Simulation summary

Crystal; Space group; Theory; Volume of the conventional unit cell [Å³]; Number of atoms in the cell; Volume per atom [Å³]
AgLuBaSe3; Cmcm, #63; r2SCAN+rVV10; 624.0; 24; 26.00